Q: What does r²SCAN give for MgPt2Ag (space group P4/mmm)?
A: The reflectance (450 nm) is 53 %, the reflectance (550 nm) is 55 %, the reflectance (633 nm) is 58 % and the reflectance (650 nm) is 58 %.

Task: estimate the rev-vdW-DF2 result for NiPtF2 (space group R-3m) ((0001) biaxial strain, ε = +2.4%).
Answer: net moment 0.5 μB per atom

Task: estimate the HSE result for SrGe2P2 (space group R-3m).
Answer: calculated least direct gap 0.20 eV, calculated band gap with spin-orbit coupling 0.05 eV and calculated least direct gap with spin-orbit coupling 0.19 eV

Q: What does r²SCAN give for PdCu2AsSe4 (space group I-4)?
A: The elastic constant (C11) is 77.7 GPa, the elastic constant (C12) is 63.1 GPa, the elastic constant (C13) is 62.3 GPa, the elastic constant (C33) is 89.7 GPa, the elastic constant (C44) is 20.0 GPa and the elastic constant (C66) is 14.2 GPa.

Q: What does r2SCAN+rVV10 give for a Ti2AlN(0001) (P6_3/mmc)/ZrRh3(100) (Pm-3m) stack?
A: The work of separation is 5.77 J/m², the shortest distance across is 2.35 Å and the contact potential is 0.129 eV.

Task: estimate the r2SCAN+rVV10 result for RhNaRb2Br6 (space group P-3m1).
Answer: energy of formation -1.4 eV per atom

Task: estimate the r²SCAN result for ZrCaN2 (space group R-3m).
Answer: lattice thermal conductivity in its best direction at 300 K by the Boltzmann equation in r2SCAN 14.68 W/(m K)

Task: estimate the r2SCAN+U + spin-orbit coupling result for holes in Rb2NiF6 (space group Fm-3m) (remark: The holes are so heavy that they may hop rather than move in bands, which the calculation assumes).
Answer: Seebeck coefficient at 600 K (doping 1e+18 per cm³) 934 μV/K, Seebeck coefficient at 600 K (doping 1e+19 per cm³) 736 μV/K, Seebeck coefficient at 600 K (doping 1e+20 per cm³) 538 μV/K and Seebeck coefficient at 600 K (doping 1e+21 per cm³) 339 μV/K

Task: estimate the r²SCAN result for 193Ir Mössbauer spectroscopy of Zn2IrMg2 (space group C2/c).
Answer: isomer shift against Ir metal (Ir) -0.10 mm/s

Task: estimate the r²SCAN result for vacancy-assisted diffusion of substitutional Al on Si sites in Si (charge state -1) (remark: In r2SCAN, at the lowest form, the triplet lies only +0.06 eV from the closed shell before it relaxes, and it has a path only in the smaller cell).
Answer: migration barrier (in all three dimensions) 1.56 eV

Q: What does r2SCAN+rVV10 give for a disordered solid solution of PtxTi1−xSe2 (x = 0.762) (space group P-3m1)?
A: The mixing energy is 30.3 meV/atom, the interaction parameter is 0.501 eV per shared site, the net spin moment is 0.00 μB/atom, the density is 7.98 g/cm³ and the volume above Vegard's law is 3.0 %.

Task: estimate the r2SCAN+rVV10 result for Ag2LiIBr2 (space group Cmc2_1).
Answer: energy of formation -0.7 eV per atom

Task: estimate the r²SCAN result for Ga2Ca3N4 (space group C2/m).
Answer: mean Bader charge (Ca) 1.46 e, mean Bader charge (Ga) 1.42 e and mean Bader charge (N) -1.81 e

Task: estimate the r2SCAN+rVV10 with HSE06 band edges result for I-4 ZnAl2Se4(001) on P21/m Bi2In4S9(100).
Answer: valence offset (film less substrate) 0.97 eV and conduction offset (film less substrate) 1.89 eV

Q: What does r²SCAN give for Pd5Hf4Ca (space group P4/mmm)?
A: The permittivity at 633 nm (ε1) is -6.1 and the permittivity at 633 nm (ε2) is 7.8.

Q: What does r²SCAN give for Ag2InGa3 (space group R-3m)?
A: The interband ε2 (0.5 eV) is 178, the interband ε2 (0.75 eV) is 79, the interband ε2 (1 eV) is 71, the interband ε2 (1.25 eV) is 60, the interband ε2 (1.5 eV) is 40 and the interband ε2 (2 eV) is 21.

Q: What does r²SCAN give for Ga2CoNb6 (space group P-62m)?
A: The mean interband ε2 from 800 to 2500 nm is 48.

Q: What does r2SCAN + spin-orbit coupling give for CB electrons in SrAlO4B (space group Pccn)?
A: The highest power factor over relaxation time (300 K) is 3.0 ×10¹⁰ W/(m K² s), the highest power factor over relaxation time (600 K) is 8.4 ×10¹⁰ W/(m K² s) and the highest power factor over relaxation time (900 K) is 15 ×10¹⁰ W/(m K² s).

Q: What does r²SCAN give for Al3Rh2Mn (space group P4/mmm) (ε_biax = +3% in the (110) plane, all other strains zero)?
A: The lowest optical phonon at the zone centre (negative if imaginary) is 99.55 cm⁻¹.

Task: estimate the r²SCAN result for amorphous Si43Al34Zr23 oxynitride with 11% N (remark: a learned potential made the glass).
Answer: static dielectric constant 8.788

Task: estimate the r2SCAN+rVV10 result for AgYSrSe3 (space group P2_1/m).
Answer: field gradient Vzz (Ag) 3.14 ×10²¹ V/m², field gradient's asymmetry (Ag) 0.06, field gradient Vzz (Sr) -1.81 ×10²¹ V/m², field gradient's asymmetry (Sr) 0.75, quadrupole coupling size (Sr) 13.3 MHz and highest NQR line (Sr) 2.12 MHz

Task: estimate the r²SCAN result for the interface between Y3Ru and a-ZrO2 (remark: a learned potential made the glass).
Answer: work function of the parted electrode 3.036 eV

Q: What does r²SCAN give for La2Ni5Ga3 (space group Ibam)?
A: The colour CIELAB (L*) is 81, the colour CIELAB (a*) is 2, the colour CIELAB (b*) is 6 and the colour CIELAB (C*) is 6.

Task: estimate the r2SCAN+rVV10 result for Si0.68Ca0.2B0.12O1.539N0.134 glass (remark: a learned potential made the glass).
Answer: mean Born charge (B) 2.19 e, mean Born charge (Ca) 2.34 e, mean Born charge (N) -1.98 e, mean Born charge (O) -1.70 e and mean Born charge (Si) 3.17 e